Simulation summary

Ga5As3Te3 [Pc]; rev-vdW-DF2; unit cell volume (Z = 2) 588.9 Å³
EuScS2 [R-3m]; DFT-r2SCAN; volume of the unit cell (hexagonal axes, Z = 3) 250.3 Å³
CdZnO2 [P4/mmm]; rVV10; volume of the conventional unit cell 50.44 Å³; number of formula units Z 1
B2 MgAu; DFT-PBEsol; volume of the conventional unit cell 34.54 Å³; number of formula units Z 1
SnSi2 [Imma]; DFT-r2SCAN; cell volume V 291.5 Å³; number of formula units Z 4
Pd5In [C2/m]; DFT-r2SCAN; volume of the conventional unit cell (12 atoms) 187.0 Å³
HgZnSTe [I2_12_12_1]; DFT-r2SCAN; cell volume V 430.4 Å³; number of formula units Z 4
NaAg2AlCl6 [R3]; DFT-PBEsol; volume of the conventional unit cell (hexagonal axes, 30 atoms) 654.4 Å³; volume per atom 21.81 Å³
K4Np3MoO12 [Im-3m]; DFT-r2SCAN; unit-cell volume (40 atoms) 600.4 Å³; volume per atom 15.01 Å³
TiMo2Al2 [P4/mbm]; SevenNet-l3i5 (machine-learned potential) (remark: doubtful: it relaxed to a cell whose proportions differ from the given one's by over 8%); cell volume (Z = 2) 154.2 Å³
Ca8Y7Bi8AlSe32 [Cm]; DFT-r2SCAN; cell volume (112 atoms) 3221 Å³; volume per atom 28.76 Å³
RbAlBrCl5 [P1]; DFT-PBEsol; cell volume (Z = 1) 270.0 Å³
Y8Zn2In [C2/m]; DFT-r2SCAN; volume of the conventional unit cell 614.6 Å³; number of formula units Z 2
ScMn3Fe3P4 [P-6m2]; DFT-r2SCAN; unit cell volume 136.3 Å³; number of atoms in the cell 11; volume per atom 12.39 Å³
In2Al2PBi3 [P-4m2]; DFT (LDA); cell volume V 245.0 Å³; number of formula units Z 1
BeZnTe2 [Cm]; DFT-PBEsol; cell volume (16 atoms) 397.0 Å³
Fe2CoNi3 [P2/m]; optPBE-vdW; conventional cell volume 67.56 Å³; number of atoms in the cell 6
Pt2GeSi [P2_1/m]; DFT-PBEsol; cell volume 124.7 Å³; number of formula units Z 2; volume per atom 15.59 Å³
CaPb(AsO4)2 [I-4m2]; DFT-r2SCAN; unit-cell volume (24 atoms) 312.0 Å³
Fe3RhAl4 [I4/mmm]; DFT-r2SCAN; conventional cell volume (Z = 2) 203.5 Å³
Ba2Pd6InSn [C2/m]; DFT-r2SCAN; volume of the conventional unit cell (20 atoms) 479.2 Å³
InSe [Pnnm]; PET-MAD-S 1.6 (machine-learned potential); cell volume V 220.5 Å³; number of formula units Z 4
CdIn4P4S [R3m]; DFT-PBEsol; conventional cell volume (hexagonal axes, 30 atoms) 758.8 Å³
AuAgPb3 [C2]; PET-MAD-S 1.6 (machine-learned potential); cell volume (20 atoms) 532.7 Å³